compound, space group, case, method, remark, result
NiAu2ZrO4, C2/c, -, r2SCAN+U, -, largest atom-resolved magnetic moment 1.68 μ_B; saturation magnetic polarisation Js 0.00 T; E(lowest non-FM order) − E(FM) -1 meV per magnetic atom
Na2Mg2PAs, P4mm, -, HSE06, doubtful: it includes the strain energy of another functional's geometry, formation energy from the elements -0.72 eV per atom
MoP2, C2/m, at 12 GPa, r2SCAN, -, atomic volume 13.8 A^3/atom
W2MoMn3B4, Amm2, -, r2SCAN, "metallic, and in good metals electrons carry most of the heat", bulk-to-shear modulus ratio 1.39; longitudinal acoustic velocity 6.92 km/s; vt 4.20 km/s; mean acoustic wave velocity 4.64 km/s; Debye temperature θD 636 K; amorphous limit of the lattice thermal conductivity 1.8 W/m-K